First-principles data

Formula & Space group & Case & Theory & Result \\
\hline
Ti2AgAl3 intermetallic & P3m1 & neutral Ti-on-Ag antisite defect, cell size N_atoms = 24 & hybrid DFT (HSE06) & density of states within about 0.4 eV of the Fermi level 0.514 states/eV per atom \\
AgCuAuI2Br2 & Aem2 & - & DFT (LDA) & density of states within about 0.4 eV of the Fermi level 0.825 states/eV per atom \\
iron gallium oxide (Fe2Ga2O5) & P-3m1 & ISPIN = 1 & PBEsol+SOC & density of states within about 0.4 eV of the Fermi level 1.063 states/eV per atom \\
silver copper bromide (Ag3CuBr8) & R-3m & - & revTPSS & density of states within about 0.4 eV of the Fermi level 0.860 states/eV per atom \\
TaMoRh2 & P4/mmm & at 7.5 GPa & DFT (PBEsol) & density of states within about 0.4 eV of the Fermi level 0.685 states/eV per atom \\
Nb2Ru2Au intermetallic & P4/mbm & substitutional Pt on the Au site, 1 out of 6 & DFT (r2SCAN) & density of states within about 0.4 eV of the Fermi level 0.586 states/eV per atom \\
Ta6Al7 & R-3m & -3% uniaxial strain along [11-20] & DFT (LDA) & density of states within about 0.4 eV of the Fermi level 0.589 states/eV per atom \\
cesium manganese vanadium fluoride (CsMnVF6) & P-31m & - & DFT (PBEsol) & density of states within about 0.4 eV of the Fermi level 0.501 states/eV per atom; spin polarisation near the Fermi level 100 %; largest spin moment on one atom 4.228 μB; energy relative to the P312 order 39.49 meV/atom \\